Crystal	Symmetry	Method	Result
Zn2Sb2O7	C2/m	MACE-MPA-0 (machine-learned potential)	cell volume (22 atoms) 330.4 Å³
hexagonal Ti4GaO2S	P-6m2, No. 187	r2SCAN+rVV10	unit cell volume (Z = 1) 98.42 Å³
VTc	Pm-3m	DFT-r2SCAN	unit cell volume 27.16 Å³; number of atoms in the cell 2
InBSbAs	R3m	DFT-r2SCAN	cell volume (hexagonal axes) 262.1 Å³; number of atoms in the cell 12
monoclinic LiCo3O6	C2/m, No. 12	r2SCAN+U	conventional cell volume (20 atoms) 197.4 Å³; volume per atom 9.870 Å³
orthorhombic ZrRuCoAl	Imm2, No. 44	DFT-HSE06	unit cell volume 115.1 Å³; number of formula units Z 2; volume per atom 14.39 Å³
monoclinic MgVSbO6	Cm, No. 8	PET-OMat-S (machine-learned potential)	conventional cell volume (18 atoms) 219.0 Å³
MgLi2	Fd-3m	DFT-PBEsol	conventional cell volume (24 atoms) 474.3 Å³
monoclinic InSe	C2/m, No. 12	DFT (LDA)	cell volume V 199.5 Å³; number of formula units Z 4; volume per atom 24.94 Å³
orthorhombic CuGaSe2	Pmn21, No. 31	DFT (LDA)	unit cell volume (8 atoms) 169.3 Å³
Mg2NiZn3	R-3m	DFT-HSE06	unit cell volume (hexagonal axes) 277.2 Å³; number of atoms in the cell 18; volume per atom 15.40 Å³
trigonal In2Ga3Al3As8	P3m1, No. 156	PET-OMat-S (machine-learned potential)	unit cell volume 401.6 Å³; number of formula units Z 1
tetragonal Sr2ZrPbO6	P4mm, No. 99	DFT-PBEsol	cell volume 147.9 Å³; number of atoms in the cell 10; volume per atom 14.79 Å³
hexagonal ScTi5	P-62m, No. 189	HSE03	cell volume 109.4 Å³; number of formula units Z 1
AgInCl3Br	P1	SevenNet-0+D3(BJ) (machine-learned potential)	unit cell volume (Z = 1) 175.0 Å³
rhombohedral NaIF2	R-3m, No. 166	SevenNet-0 (machine-learned potential)	unit cell volume (hexagonal axes) 270.8 Å³; number of formula units Z 3
orthorhombic K2TlInAu4I8	P222, No. 16	DFT-PBEsol	unit cell volume 580.2 Å³; number of formula units Z 1
rhombohedral CsAuF6	R-3, No. 148	DFT-r2SCAN	conventional cell volume (hexagonal axes, Z = 3) 427.2 Å³
cubic AuGa2	Fm-3m, No. 225	revPBE+D3(BJ)	cell volume V (Z = 4) 225.3 Å³
tetragonal RbLiWO4	I-4, No. 82	DFT-PBEsol	unit cell volume (Z = 2) 259.9 Å³
cubic HgIn2S4	Fd-3m, No. 227	SCAN	unit-cell volume 1299 Å³; number of atoms in the cell 56
orthorhombic TlYZnS3	Cmcm, No. 63	DFT-r2SCAN	unit-cell volume 595.2 Å³; number of formula units Z 4
tetragonal WSi	P4/nmm, No. 129	DFT-r2SCAN	unit cell volume (4 atoms) 56.08 Å³
tetragonal HfGeO4	P-4m2, No. 115	MACE-MPA-0+D3(BJ) (machine-learned potential)	cell volume 63.26 Å³; number of formula units Z 1
double perovskite Sr2LuNbO6	-	DFT-HSE06	conventional cell volume 274.8 Å³; number of formula units Z 2
cubic Rb2LiVO4	F-43m, No. 216	r2SCAN+U	cell volume V 553.3 Å³; number of formula units Z 4; volume per atom 17.29 Å³
NaAlSeS	C2	DFT-PBEsol	unit cell volume (16 atoms) 365.4 Å³; volume per atom 22.84 Å³
tetragonal Nd10OSe14	I41/acd, No. 142	DFT-PBEsol	conventional cell volume (200 atoms) 4932 Å³
wurtzite HgTe	-	optB88-vdW	cell volume V (Z = 2) 150.6 Å³; volume per atom 37.66 Å³
L12 ScIn3	-	DFT-PBE	cell volume 92.38 Å³; number of atoms in the cell 4
monoclinic Cd6S5Se	C2/m, No. 12	BEEF-vdW	volume of the conventional unit cell (Z = 2) 522.1 Å³
Y2AlN3	Immm	DFT-PBEsol	unit-cell volume (Z = 2) 150.3 Å³